First-principles data

[DFT-r2SCAN] MnAs2 (Pnnm) (remark: metallic, and in good metals electrons carry most of the heat): bulk over shear modulus = 1.48, longitudinal sound speed = 4.71 km/s, transverse sound speed = 2.81 km/s, mean sound speed = 3.11 km/s, Debye temperature = 350 K, minimum lattice thermal conductivity = 0.82 W/(m K)
[DFT-r2SCAN] HfNb2Pd9 (I4/mmm): resistivity times mean free path along worst axis = 42.0 ×10⁻¹⁶ Ω m²
[DFT-r2SCAN] Ba3Cu2O5 (Immm), (001) slab, BaO termination above CuO: surface energy = 0.44 J/m2
[r2SCAN+rVV10] P4/mmm CoPt(101) on Pnma SnSe(100) (remark: this method failed a lab check: work of separation): work of separation = 1.31 J/m²
[DFT-r2SCAN] Mg2InPN4 (Pmn21): rms displacement along one axis at 0 K (Mg) = 0.049 Å, rms displacement along one axis at 0 K (In) = 0.034 Å, rms displacement along one axis at 0 K (P) = 0.037 Å, rms displacement along one axis at 0 K (N) = 0.051 Å
[DFT-r2SCAN] Cd2Zn4S3Se3 (P3m1): lowest optical phonon at the zone centre (negative if imaginary) = 27.57 cm⁻¹
[DFT-r2SCAN] K2SrP4O12 (I-4): mean Bader basin volume (K) = 19.8 Å³, mean Bader basin volume (Sr) = 16.4 Å³, mean Bader basin volume (P) = 2.9 Å³, mean Bader basin volume (O) = 16.7 Å³
[DFT-r2SCAN] ZrTi2GeO8 (Cmm2), (010) slab, 9.9-Å-thick slab: surface electron affinity = 5.86 eV
[r2SCAN with spin–orbit coupling] BaCl4 (P-1): valence spin splitting = 0.00 meV, valence spin splitting coefficient α = 0.00 eV Å, conduction spin splitting = 0.00 meV, conduction spin splitting coefficient α = 0.00 eV Å
[r2SCAN with spin–orbit coupling] kurgantaite SrCaB5O9Cl·H2O, electrons: Seebeck coefficient at 300 K (doping 1e+18 per cm³) = -416 μV/K, Seebeck coefficient at 300 K (doping 1e+19 per cm³) = -225 μV/K, Seebeck coefficient at 300 K (doping 1e+20 per cm³) = -75 μV/K
[r2SCAN with spin–orbit coupling] scandium vanadate (Cmcm), electrons: highest power factor over relaxation time (300 K) = 6.0 ×10¹⁰ W/(m K² s), highest power factor over relaxation time (600 K) = 18 ×10¹⁰ W/(m K² s), highest power factor over relaxation time (900 K) = 27 ×10¹⁰ W/(m K² s)
[N12] Cu2ZnSnSe3Te (Cm), point defect Au_Zn, 1 of 4 replaced (remark: doubtful: it includes the strain energy of another functional's geometry): substitution energy = 1.34 eV
[r2SCAN+U] Ba2BiMnO6 (Fm-3m): colour CIELAB (L*) = 60, colour CIELAB (a*) = -4, colour CIELAB (b*) = 17, colour CIELAB (C*) = 17
[DFT-r2SCAN] Cu5Sn2S7 (C2), neutral S vacancy, site 4c at 0.15 0.23 0.94, S-rich: defect formation energy = 1.55 eV
[DFT-r2SCAN] SrIr2Sn2 (P4/nmm): resistivity times mean free path along worst axis = 61.1 ×10⁻¹⁶ Ω m²
[r2SCAN+rVV10] SiSeS (Ima2), at 300 K: median free path (heat carriers) = 17 nm, median speed (heat carriers) = 3.4 km/s, median lifetime (heat carriers) = 5.0 ps